Computed values

vdW-DF2 run on Ge₄HfN₈Si (space group R3m, No. 160), carbon on the nitrogen site (next to 1 Si), 1 in 32 finished: net spin moment of the cell = 0.998 μB, largest spin moment on one atom = 0.339 μB
DFT-r2SCAN run on CoIr₈Rh₂ (space group C2/m, No. 12) finished: field gradient Vzz (Co) = -0.97 ×10²¹ V/m², field gradient's asymmetry (Co) = 0.14, quadrupole coupling size (Co) = 9.82 MHz, highest NQR line (Co) = 2.10 MHz, field gradient Vzz (Rh) = -0.44 ×10²¹ V/m², field gradient's asymmetry (Rh) = 0.66